DFT results

crystal	symmetry	theory	remark	result
CaMg2As2	P-3m1	DFT-r2SCAN	-	volume of the conventional unit cell 116.5 Å³; number of atoms in the cell 5; volume per atom 23.29 Å³
Mn2Ni3	I4/mmm	DFT-PBEsol	not the ground state; doubtful: it relaxed to a cell whose proportions differ from the given one's by over 8%	unit cell volume 113.0 Å³; number of atoms in the cell 10
BaCo2Si	P63/mmc	DFT-HSE06	doubtful	cell volume (Z = 2) 174.9 Å³
Sb2Te2Se3	C2/m	SCAN+rVV10	-	volume of the unit cell (Z = 2) 457.1 Å³; volume per atom 32.65 Å³
LaGaO3	Imma	DFT-r2SCAN	-	cell volume 235.8 Å³; number of formula units Z 4
BeIn2GeN4	I-42m	DFT-PBEsol	-	volume of the conventional unit cell (Z = 2) 194.6 Å³
Ga2AlBN4	P-42m	DFT-PBEsol	-	cell volume 76.70 Å³; number of atoms in the cell 8
cubic Li3Sb	-	DFT-PBE	-	unit cell volume 281.8 Å³; number of atoms in the cell 16